* MgCrRh6 [P4/mmm]: r²SCAN partial DOS of Cr 3d states at E_F per eV and Cr atom 1.00, partial DOS of Rh 4d states at E_F per eV and Rh atom 1.02
* Pd2NbGa [P4/mmm]: r²SCAN partial DOS of Pd 4d states at E_F per eV and Pd atom 0.32, partial DOS of Nb 4d states at E_F per eV and Nb atom 1.18, partial DOS of Ga 4s states at E_F per eV and Ga atom 0.071, partial DOS of Ga 4p states at E_F per eV and Ga atom 0.31
* CaRhAs [No. 189]: r²SCAN partial DOS of Ca 3d states at E_F per eV and Ca atom 0.10, partial DOS of Rh 4d states at E_F per eV and Rh atom 0.31, partial DOS of As 4s states at E_F per eV and As atom 0.009, partial DOS of As 4p states at E_F per eV and As atom 0.17
* CeP2 [No. 14]: r²SCAN partial DOS of Ce 5d states at E_F per eV and Ce atom 0.088, partial DOS of Ce 4f states at E_F per eV and Ce atom 0.79, partial DOS of P 3p states at E_F per eV and P atom 0.030